Simulation summary

CuC3NH4I, neutral H vacancy (site 4 of 4) in a sheet, 40-atom cell
functional: r²SCAN
thickness d from the bottommost to the topmost atom: 5.415 angstrom
mean radial shift ⟨Δr⟩ of the defect's first neighbours (negative if inward): 0.009 angstrom
maximum change in position of a host atom: 1.762 angstrom